DFT results

Calculations on Ag2HgGeSeS3 (Cm) with ensemble Monte Carlo (on r²SCAN's valleys corrected by HSE06) (remark: with imaginary phonons left out) yield a mean velocity of electrons over their first 50 nm at 100 kV/cm of 3.26 10⁷ cm/s and a drift velocity of electrons at 100 kV/cm of 0.89 10⁷ cm/s.

With HSEsol, we obtain for Zn2Ba (C2/c, #15) a theoretical band gap of 0.00 eV.